Computed values

formula  symmetry  system  functional  remark  result  lab value
PdAu₆Zn₂  C2/m, No. 12  -  DFT (r2SCAN)  -  mean atomic volume 16 Å3/atom  -
TiPdBi  I4/mmm, No. 139  -  DFT (r2SCAN)  -  magnitude of the Pd quadrupole coupling constant 16.1 MHz; highest Pd NQR frequency 4.83 MHz; Bi-site Vzz -31.1 ×10²¹ V/m²; EFG asymmetry parameter η at the Bi site 0.00; magnitude of the Bi quadrupole coupling constant 317 MHz; highest Bi NQR frequency 52.9 MHz  -
Zn₂Ti₃O₈  C2/m, No. 12  substitutional Sb on the Zn site (Sb_Zn), 1 in 4  hybrid DFT (HSE06)  -  unit-cell edge length a 10.83 Å; b 5.942 Å; c lattice constant 5.066 Å; mean dopant–neighbour distance over the 4 closest atoms 2.142 Å; volume change per atom 3.937 %  -
pyrochlore Lu₂Ti₂O₇  -  -0.5% uniaxial strain along [001]  DFT-PBEsol  -  mean atomic volume 11 Å3/atom  -
SnO₂ (100) with a Pb (111) overlayer  -  -  r2SCAN+rVV10  this method failed a lab check: a work of adhesion's change between two substrates  interfacial work of separation 0.68 J m-2; work of adhesion (lesser of the work of separation and twice the metal surface energy) 0.68 J m-2; contact angle 62 deg  -
Mg₄Pd₅Zn  P4/mmm, No. 123  -  DFT (r2SCAN)  -  resistivity × MFP, worst axis 13.0 ×10⁻¹⁶ Ω m²  -
La₄CBiSb  Cmcm, No. 63  -  r2SCAN+rVV10  -  mean atomic volume 31 Å3/atom  -
C₆H₂₀I₄N₂O₂Pb  P2₁/c, No. 14  -  r2SCAN+rVV10  -  bulk-to-shear modulus ratio 2.39; speed of longitudinal sound waves 2.84 km s⁻¹; vt 1.47 km s⁻¹; Debye velocity 1.65 km s⁻¹; Debye temperature θD 211 K; minimum lattice thermal conductivity 0.60 W m-1 K-1  -
Li₂SiS₃  Cmc2₁, No. 36  at 2 GPa  DFT-PBEsol  -  lowest zone-centre optic mode frequency (negative when imaginary) 81.88 1/cm; direction-averaged optical dielectric constant 4.603; static refractive index n(0) averaged over directions 2.146  -
AgPbBiSe3  Imm2  -  hybrid DFT (HSE06)  -  theoretical Eg^dir 0.18 eV  AgPbBiSe3 (cubic, Fm-3m): band gap 0.48 eV
orthorhombic CoAsS (010) on top of kesterite Cu₂ZnSnS₄ (100)  -  -  r2SCAN+rVV10  -  interfacial work of separation 0.89 J m-2; minimum interfacial distance 2.21 Å; dipole potential step across the interface 0.29 eV  -
Li₄VCl₆F  R3m, No. 160  -  hybrid DFT (HSE06)  -  largest absolute integrated magnetization in any V atomic sphere 1.76 μB  -
anatase TiO₂  -  pair made of substitutional Nb on the Ti site and substitutional Mg on the Ti site (Nb_Ti–Mg_Ti)  hybrid DFT (HSE06)  -  E_bind (positive means attraction) for (Mg_Ti-Nb_Ti)[1-] from Mg_Ti[2-] + Nb_Ti[1+] 0.22 eV  -
Mg₂LaInSi  I4mm, No. 107  (1 0 0) surface, 6.6 Å film  PET-OMAD-S (machine-learned potential)  -  surface energy per unit area 0.9 J m-2  -
Na₃BaYb₂BiSb₂  Amm2, No. 38  -  r2SCAN+rVV10  -  Sb 5p partial density of states at the Fermi level per eV per Sb atom 0.004  -
Y₆Ge₂SiSe₃  C2/m, No. 12  -  hybrid DFT (HSE06)  -  theoretical band gap 0.0 eV  -
Ta₂ZnC  P-3m1, No. 164  (0001) surface, slab: large  DFT (r2SCAN)  -  *CO adsorption energy ΔE from r2SCAN -0.57 eV  -
C₁₄H₁₂CoN₈  P-1, No. 2  -  r2SCAN+rVV10  -  E_form 0.1 eV atom⁻¹  -
Sc₂HfCo₃  P4/mmm, No. 123  -  DFT (r2SCAN)  -  mean atomic volume 16 Å3/atom  -
CuPdO₂  Pmmm, No. 47  -  r2SCAN+U  -  magnetic moment per atom 0.0 μB per atom  -
Sr3Fe2CoZn3As6  Pmmn  -  DFT (r2SCAN)  -  D_calc 5.78 g/cc; decomposition energy ΔEd (compound minus competing phases) 58 meV atom⁻¹; energy of cohesion 3.42 eV atom⁻¹  -
Ru₂VO₇  P4₂/mmc, No. 131  -  r2SCAN+rVV10  -  maximum on-site magnetic moment 0.45 μB; magnetization 0.00 T; modulus of the electron spin polarization P(EF) 0.00 %; energetic preference for ferromagnetism over the lowest-lying alternative ordering -28 meV per magnetic atom  -
Pt₂RhSe₆  C2/m, No. 12  -  r2SCAN+rVV10  -  average Bader charge of Pt 0.14 e; average Bader charge of Rh 0.31 e; average Bader charge of Se -0.10 e  -
La4Sn2N  P21/m  -  DFT (r2SCAN)  -  mean atomic volume 32 Å3/atom  -